DFT results

Compound  Space group  System  Functional  Remark  Bulk modulus [GPa]
tetragonal MnIr4  #87  -  r2SCAN  -  298
triclinic CsIn(HPO4)2  #2  -  r2SCAN  -  52
cubic HfOs3B  #221  -  PBEsol  -  305
Ti6Pd16Be7  Fm-3m  -  LDA  -  196
cubic Ca2AgIn  #225  -  PBEsol  -  41
tetragonal Pt4Mn3Fe  #139  -  r2SCAN  not the ground state  185
Fe6AlGa  Pmmn  2 + 2 superlattice  PET-OMat-S (machine-learned potential)  -  118
cubic ScRuRhSb  #216  -  r2SCAN  -  180
tetragonal La2FeCo3Si4  #115  -  r2SCAN  -  105
cubic Sr2NiHfO6  #225  -  r2SCAN+U  -  180
monoclinic V4W3Cr2  #12  -  r2SCAN  -  252
Sc6SnS4  Cmcm  -  r2SCAN  -  94
orthorhombic K2CaCdBiSb  #24  -  PBEsol  -  22
Pd5AuIn2  I4/mmm  -  r2SCAN  -  158
tetragonal Sc2IrAl8  #123  -  r2SCAN  -  105
rhombohedral Pd2PtSn4  #166  -  r2SCAN  -  109